Calculated properties

At the HSE06 + spin-orbit coupling level, holes in NbBi3O7 (C2221) shows a Seebeck coefficient S at room temperature and doping concentration 1e+18 cm⁻³ of 677 μV/K, a Seebeck coefficient S at room temperature and doping concentration 1e+19 cm⁻³ of 479 μV/K, a Seebeck coefficient S at room temperature and doping concentration 1e+20 cm⁻³ of 286 μV/K and a Seebeck coefficient S at room temperature and doping concentration 1e+21 cm⁻³ of 113 μV/K.
According to r2SCAN, La2NiPt3Al4 (P-4m2) has a reflectance at 450 nm of 48 %, a reflectance at 550 nm of 57 %, a reflectance at 633 nm of 57 % and a reflectance at 650 nm of 57 %.